Computed values

Compound; Space group; Case; Theory; Result
Fe2P-type Mn2P; P-62m; double counting: fixed, kelvin: 600; r2SCAN+DMFT at 600 K with a fixed double counting; DMFT magnetic-ion character of the band-edge states (lesser of the two edge values, 0 if there is no gap or a broad band defines it) 0.00 %
Fe4CoSiB2; I4/mcm, No. 140; -; PBEsol+DMFT at 600 K with a fixed double counting; "DMFT magnetic-ion character of the band-edge states (lesser of the two edge values, 0 if there is no gap or a broad band defines it) 0.00 %; site-averaged persistent magnetic moment μ_Fe in DMFT 0.97 μ_B"
SrNi2O4; P21/m, No. 11; u: 10.5, double counting: following, kelvin: 600; PBEsol+DMFT at 600 K with U = 10.5 eV; DMFT magnetic-ion character of the band-edge states (lesser of the two edge values, 0 if there is no gap or a broad band defines it) 0.00 %
Li2NiMo3N6; P63/mcm, No. 193; double counting: fixed, bands: r2scan, kelvin: 600; r2SCAN+DMFT at 600 K with a fixed double counting; DMFT magnetic-ion character of the band-edge states (lesser of the two edge values, 0 if there is no gap or a broad band defines it) 0.00 %
FePd2Be3; P4/mmm, No. 123; double counting: fixed, bands: pbesol, kelvin: 600; PBEsol+DMFT at 600 K with a fixed double counting; DMFT magnetic-ion character of the band-edge states (lesser of the two edge values, 0 if there is no gap or a broad band defines it) 0.00 %
Zr2Ta2Mn3; P6/mmm, No. 191; double counting: fixed, kelvin: 600; r2SCAN+DMFT at 600 K with a fixed double counting; DMFT magnetic-ion character of the band-edge states (lesser of the two edge values, 0 if there is no gap or a broad band defines it) 0.00 %
CuBeO2; P42/mmc, No. 131; double counting: following, bands: pbesol, kelvin: 600; PBEsol+DMFT at 600 K; DMFT magnetic-ion character of the band-edge states (lesser of the two edge values, 0 if there is no gap or a broad band defines it) 38 %
FeInTh2AsO5; P21/m; double counting: following, bands: r2scan, kelvin: 600; r2SCAN+DMFT at 600 K; DMFT magnetic-ion character of the band-edge states (lesser of the two edge values, 0 if there is no gap or a broad band defines it) 0.00 %